Simulation summary

[PBEsol] monoclinic CsY5S8 (space group C2/m, monoclinic), -1.2% (001) biaxial strain: energy difference ΔE with respect to the unstrained lattice = 2.509 meV per atom, mean in-plane stress σ∥ (positive = tensile) = -1.222 GPa
[PET-OMat-S+D3(BJ) (machine-learned potential)] Sn2PtS4Se2 (space group C2/m), -0.5% biaxial strain in the (100) plane: energy difference ΔE with respect to the unstrained lattice = 0.236 meV per atom, mean in-plane stress σ∥ (positive = tensile) = -0.345 GPa
[PBEsol] triclinic CdHg5S2Se4 (space group P1, triclinic), -1% (001) biaxial strain: energy difference ΔE with respect to the unstrained lattice = 1.319 meV per atom, mean in-plane stress σ∥ (positive = tensile) = -0.771 GPa
[LDA] tetragonal Y3Ru2Au (space group P4/mmm, tetragonal), +3% strain applied along the [100] axis (remark: doubtful): energy difference ΔE with respect to the unstrained lattice = 7.290 meV per atom
[N12] rocksalt lead selenide (space group Fm-3m, cubic), -2.4% strain applied along the [111] axis: energy difference ΔE with respect to the unstrained lattice = 2.518 meV per atom, stress along the uniaxial loading direction (positive for tension) = -1.091 GPa
[PBEsol] LaMnSiN (space group P4/nmm), -1.2% uniaxial strain along [001]: energy difference ΔE with respect to the unstrained lattice = 1.641 meV per atom, stress along the uniaxial loading direction (positive for tension) = -2.862 GPa
[MACE-MPA-0 (machine-learned potential)] monoclinic niobium ditelluride (space group C2/m, monoclinic), +1.5% (010) biaxial strain: energy difference ΔE with respect to the unstrained lattice = 2.781 meV per atom, mean in-plane stress σ∥ (positive = tensile) = 1.020 GPa
[r2SCAN] cubic Al3BN4 (space group P-43m, cubic), +1% (110) biaxial strain, out-of-plane dimension fixed: energy difference ΔE with respect to the unstrained lattice = 3.382 meV per atom, mean in-plane stress σ∥ (positive = tensile) = 5.762 GPa
[r2SCAN] rhombohedral Ga3AlPAs3 (space group R3m, rhombohedral), +2.4% (11-20) biaxial strain: energy difference ΔE with respect to the unstrained lattice = 13.05 meV per atom, mean in-plane stress σ∥ (positive = tensile) = 3.812 GPa
[PBEsol] tetragonal Mg2AgInSe4 (space group I-42m, tetragonal), -1.5% (100) biaxial strain: energy difference ΔE with respect to the unstrained lattice = 1.507 meV per atom, mean in-plane stress σ∥ (positive = tensile) = -0.608 GPa
[SevenNet-0+D3(BJ) (machine-learned potential)] rhombohedral CdZn3O4 (space group R-3m, rhombohedral), +2% (0001) biaxial strain, out-of-plane dimension fixed: energy difference ΔE with respect to the unstrained lattice = 10.24 meV per atom, mean in-plane stress σ∥ (positive = tensile) = 7.365 GPa